Calculated properties

Q: What does r2SCAN give for Gd2MgTl [Fm-3m]?
A: The formation enthalpy is -0.32 eV per atom.

Q: What does r²SCAN+U+rVV10 shifted to the HSE06 gap give for KVBr4 [P-1]?
A: The n(589 nm) at 48° from the b axis is 1.90, the refractive index n at 26° from [100] (λ = 589 nm) is 2.11 and the index of refraction at 589 nm for light polarized 44° from the c-axis is 2.20.

Q: What does r2SCAN give for CdPb2SSe2 [Cmc21]?
A: The static dielectric constant κ is 35.4.

Task: estimate the r2SCAN result for NiRu2 [Cmcm].
Answer: distance between the nearest nickel and ruthenium atoms 2.55 Å

Q: What does r²SCAN+rVV10 give for InSiPS [P63mc]?
A: The average volume per atom is 23.1 Å^3/atom.

Q: What does r²SCAN+rVV10 give for In5Te6 [C2/m]?
A: The net transport spin polarization along the majority-spin direction is 0.00 %, the rms group velocity of electrons at the Fermi energy is 8.67 10⁵ m/s, the ωp,min over all directions is 3.84 eV, the resistivity–mean free path product is 28.0 10⁻¹⁶ Ω m², the (ρλ)_min (best transport axis) is 24.6 10⁻¹⁶ Ω m² and the resistivity scaling figure of merit ρ0 × λ (worst axis) is 30.5 10⁻¹⁶ Ω m².

Q: What does r²SCAN with spin–orbit coupling give for FeTiTe3 [P21/m]?
A: The magnetocrystalline anisotropy K is 0.48 MJ/m³ and the MCA energy is 0.40 meV per magnetic atom.

Task: estimate the r²SCAN+rVV10 shifted to the HSE06 gap result for AgCN4H4 [P-1].
Answer: n(589 nm) at 4° from the b axis 1.74, index of refraction at 589 nm for light polarized 28° from the c-axis 1.76 and refractive index n for 589 nm light polarised nearly normal to the b–c plane 2.44